DFT results

DFT-r2SCAN predicts that tetragonal AgBiOS (space group P4/nmm) has a theoretical density of 8.48 g/cm^3 and an atomization energy per atom of 3.45 eV per atom. r²SCAN+rVV10 gives orthorhombic Ba₄O(IO₆)(OH) (space group Amm2) a theoretical density of 5.83 g/cm^3, a formation energy with respect to competing phases of 56 meV/atom and an atomization energy per atom of 4.70 eV per atom. DFT-r2SCAN predicts that cubic LiRhZn₂ (space group Fm3̄m) has a theoretical density of 7.55 g/cm^3, an atomization energy per atom of 2.92 eV per atom and an electronic density of states at the Fermi level N(EF) of 0.29 per eV per atom. DFT-r2SCAN gives Sc4Sn3S12 (space group P2/m) a theoretical density of 3.51 g/cm^3 and an atomization energy per atom of 4.55 eV per atom. Experiment gives NaFeO2 (phase not stated) a density of 4.05 g/cm³. PBE+U gives tetragonal NaFeO₂ (space group P4₁2₁2) a theoretical density of 3.19 g/cm^3. DFT-r2SCAN gives tetragonal EuMnSi (space group P4/nmm) a theoretical density of 6.02 g/cm^3, an atomization energy per atom of 3.89 eV per atom and an electronic density of states at the Fermi level N(EF) of 0.503 per eV per atom. r²SCAN+rVV10 gives LiAu2I3 (space group C2221) a theoretical density of 6.72 g/cm^3 and an atomization energy per atom of 2.66 eV per atom. DFT-r2SCAN gives hexagonal FeTiN₂ (space group P6₃/mmc) a theoretical density of 5.74 g/cm^3, a formation energy with respect to competing phases of 66 meV/atom and an atomization energy per atom of 5.71 eV per atom. r²SCAN+rVV10 predicts that rhombohedral MgIn₂Se₄ (space group R3̄m) has a theoretical density of 4.98 g/cm^3, a formation energy with respect to competing phases of -11 meV/atom and an atomization energy per atom of 3.47 eV per atom. DFT-r2SCAN gives RbCrVF6 (space group Imma) a theoretical density of 3.64 g/cm^3, a formation energy with respect to competing phases of -5 meV/atom, an atomization energy per atom of 4.71 eV per atom and an electronic density of states at the Fermi level N(EF) of 0.31 per eV per atom. r²SCAN+rVV10 predicts that Zr2N (space group P42/mnm) has a theoretical density of 6.78 g/cm^3, an atomization energy per atom of 7.02 eV per atom and an electronic density of states at the Fermi level N(EF) of 0.43 per eV per atom. r²SCAN+rVV10 predicts that GdBiO2Br2 (space group P4mm) has a theoretical density of 7.57 g/cm^3, a formation energy with respect to competing phases of 3 meV/atom and an atomization energy per atom of 4.83 eV per atom.